Calculated properties

r²SCAN-L gives tetragonal IrPt2Pd in P4/mmm a unit cell volume (Z = 1) of 61.18 Å³.
PBE+D3(BJ) predicts that trigonal InGa3Se3S in P3m1 has a unit cell volume of 198.7 Å³ and a number of formula units Z of 1.
PBEsol predicts that trigonal MgGeP2 in P3m1 has a unit cell volume (4 atoms) of 89.44 Å³ and a volume per atom of 22.36 Å³.
r²SCAN+D3(BJ) predicts that monoclinic Mg8S6TeSe in Pm has a unit cell volume of 382.3 Å³ and a number of formula units Z of 1.
r2SCAN gives monoclinic Ni3Pd2Pt3 in C2/m a unit cell volume (16 atoms) of 220.6 Å³.
r2SCAN predicts that cubic ZrTaAl4 in F-43m has a unit cell volume (24 atoms) of 396.1 Å³.
PBEsol+D3 predicts that monoclinic Sb4Se3TeS2 in Cm has a unit cell volume of 517.7 Å³ and a number of formula units Z of 2.
HISS predicts that ZrPdAg in I4mm has a unit cell volume of 107.5 Å³, a number of formula units Z of 2 and a volume per atom of 17.92 Å³.
r2SCAN predicts that TiNb3V in P21/m has a unit cell volume (10 atoms) of 171.0 Å³.
PET-OMAD-S (machine-learned potential) predicts that orthorhombic Cd3SnS3Te in Amm2 has a unit cell volume of 362.8 Å³, a number of atoms in the cell of 16 and a volume per atom of 22.68 Å³.
r²SCAN+rVV10 predicts that rhombohedral Cs2BiSe6 in R-3 has a unit cell volume (hexagonal axes, 27 atoms) of 877.8 Å³ and a volume per atom of 32.51 Å³.
LAK predicts that BiSe in Fm-3m has a unit cell volume of 246.8 Å³ and a number of atoms in the cell of 8.
r²SCAN+D4 gives orthorhombic Bi(HSeO3)(SeO3) in Cmc21 a unit cell volume (Z = 4) of 668.0 Å³ and a volume per atom of 16.70 Å³.
MACE-MPA-0+D3(BJ) (machine-learned potential) predicts that U2SO3Cl4 in R3m has a unit cell volume (hexagonal axes, 30 atoms) of 728.6 Å³.
PBEsol predicts that monoclinic Al4AsP3S8Se8 in C2 has a unit cell volume (48 atoms) of 1155 Å³ and a volume per atom of 24.07 Å³.
BLYP gives cubic SrCl2 a unit cell volume of 365.3 Å³ and a number of atoms in the cell of 12.